First-principles data

LaCu$_{2}$Si$_{3}$ (P6/mmm, no. 191) by HSE -> lowest optical phonon frequency at Γ (imaginary shown as negative) 103.3 cm⁻¹
InGa$_{5}$N$_{4}$ (R$\bar{3}$m, no. 166) by r²SCAN -> net magnetic moment μ 0.00 Bohr magnetons per atom
LaNiPt$_{2}$Al$_{4}$ (R$\bar{3}$m, no. 166) by r²SCAN -> real part of the dielectric constant at a wavelength of 633 nm -2.4, imaginary permittivity ε″ at 633 nm 11
CoRuIr$_{6}$ (P4/mmm, no. 123), 99Ru Mössbauer spectroscopy by r²SCAN -> Ru isomer shift δ (vs. Ru metal) -0.17 mm/s, Ru quadrupole interaction eQV_zz 0.03 mm/s
Sr3Ni2Rh7 (R-3m) by r²SCAN -> bulk modulus B 127 GPa
Zn$_{2}$Ga$_{2}$O$_{5}$ (R3m, no. 160), temp. 300 K by r²SCAN -> lattice contribution to the thermal conductivity along a within one grain of size 100 nm 8.3 W/m·K, b-axis lattice thermal conductivity of a single 100 nm grain 8.3 W/m·K, lattice thermal conductivity along the c axis within a single 100 nm grain 4.2 W/m·K
Sr$_{2}$NiSbO$_{6}$ (I4/m, no. 87) by r2SCAN+U -> square root of the c-axis mean-square displacement (MSD) of Sr at 298 K 0.082 Å, u$_{rms}$,⊥c(Sr, 298 K) 0.078 Å, square root of the c-axis mean-square displacement (MSD) of Ni at 298 K 0.071 Å, u$_{rms}$,⊥c(Ni, 298 K) 0.053 Å, square root of the c-axis mean-square displacement (MSD) of Sb at 298 K 0.052 Å, u$_{rms}$,⊥c(Sb, 298 K) 0.054 Å
SnAs$_{2}$O$_{6}$ (P$\bar{3}$1m, no. 162) by HSE06 with spin-orbit coupling where it matters, at 300 K -> HSE06 electron DOS mass 0.34 m_e